Calculated properties

[GGA-PBEsol] pyrite-type SiP2 (Pa-3): unit cell volume (12 atoms) = 184.3 Å³